Calculations on NaBeScTe3 (space group Cmcm) with r²SCAN+rVV10 yield a m$_{e}$* of 0.59 m₀. Calculations on orthorhombic CrAuO$_{2}$ (space group Cmcm) with DD-r²SCANH yield a total magnetic moment per atom of 0.00 μB per atom. Calculations on LaIrH6 (space group R-3m) with PET-OMat-S (machine-learned potential) yield a VRH shear modulus G of 35.54 GPa, an E$_{Hill}$ of 90.26 GPa, a C11 of 128.3 GPa, a C12 of 35.44 GPa, a C13 of 37.19 GPa and a C33 of 113.0 GPa. With r²SCAN+rVV10, we obtain for C5H5ClCuN2O3 (space group C2/c) a conduction-band effective mass along b of 19 m₀.